{"formula": "Ba2IrO4 (barium iridium oxide)", "sg": "I4/mmm", "xc": "r2SCAN meta-GGA", "volume of the unit cell [Å³]": 214.7, "number of atoms in the cell": 14, "volume per atom [Å³]": 15.34}